Computed values

formula	space group	theory	result
ErRhIn	P-62m	DFT-r2SCAN	Re(ε) at 633 nm -0.91; ε″(633 nm) 13
AgSbSiO5	Pnna	DFT-r2SCAN	occupation n_4d per Ag atom 9.9; occupied Ag 4d band centre relative to the VBM -1.06 eV; occupation n_5s per Sb atom 0.7; occupied Sb 5s band centre relative to the VBM -9.07 eV; occupation n_5p per Sb atom 1.1; occupied Sb 5p band centre relative to the VBM -5.63 eV